NaAgBaCrV2O8 [P3m1] by GGA-PBEsol -> calculated bandgap 0.00 eV
Eu2ClF3 [P-4m2] by HSE06 hybrid DFT -> calculated bandgap 2.86 eV
Bi2FePdO6 [P21/c] by r2SCAN+U -> calculated bandgap 0.45 eV
TlU3O9 [Cmmm] by HSE06 hybrid DFT -> calculated bandgap 2.80 eV